CSi4 (space group Imm2), +4.5% biaxial strain in the (001) plane by PBEsol -> average volume per atom 16.2 Å³/atom
Ba3Ga2ZrO8 (space group P-3m1) by r2SCAN -> average volume per atom 15.7 Å³/atom
Ti2IrSi2 (space group Immm) by HSE06 -> average volume per atom 14.6 Å³/atom
Na3PTe4 (space group Pmn21) by PBEsol -> average volume per atom 32.3 Å³/atom
SrRhTeO6 (space group P312) by HSE06 -> average volume per atom 14.0 Å³/atom
Tl4As (space group P4/nbm) by r2SCAN+rVV10 -> average volume per atom 29.6 Å³/atom
Zn4SSe3 (space group I-42m), +1% uniaxial strain along [001] by Stillinger-Weber (force field) -> average volume per atom 22.2 Å³/atom
PdCuGa2 (space group P4/mmm) by r2SCAN -> average volume per atom 13.9 Å³/atom
Mo2FeCoIr4 (space group Pmmm), 2 + 2 superlattice by PBEsol -> average volume per atom 13.3 Å³/atom
Ti2Au2AlTl (space group P-4m2) by r2SCAN -> average volume per atom 19.9 Å³/atom
Ru3S5F2 (space group P21) by r2SCAN+rVV10 -> average volume per atom 14.6 Å³/atom
YHfCu4 (space group P4/mmm) by PBEsol -> average volume per atom 15.7 Å³/atom